Simulation summary

1. C5H6ClN3O2 in P-1: r2SCAN+rVV10 hole effective mass at 36° from the normal to the ac plane 3.0 m_e, hole band mass in a direction inclined at 28° to [100] 35 m_e